DFT results

| Formula | Symmetry | Case | Functional | Lowest zone-center optical phonon frequency (negative if imaginary) [cm-1] |
|---|---|---|---|---|
| CrAu2O2 | P-3m1 | under biaxial strain of +0.5% in the (0001) plane | DFT-r2SCAN | 17.31 |
| WTaS2Se2 | P3m1 | biaxially strained by +3% in the (0001) plane, cell otherwise fixed | r²SCAN+D3(BJ) | 18.77 |
| W2Pd2TiHf | Imm2 | - | DFT-r2SCAN | -29.28 |
| alpha-P4S5 | - | - | r²SCAN+D3(BJ) | 32.66 |